ReAlSi (I4mm)
functional: r2SCAN meta-GGA
total magnetic moment per formula unit: 0.00 μB

MnFeCo2 (Fm-3m)
functional: r2SCAN meta-GGA
total magnetic moment per formula unit: 9.11 μB

Sn$_3$IrBa (I4mm)
functional: r2SCAN meta-GGA
total magnetic moment per formula unit: 0.00 μB

CoTbSi$_2$ (Cmcm)
functional: r2SCAN meta-GGA
remark: 4f moments left out
total magnetic moment per formula unit: 0.00 μB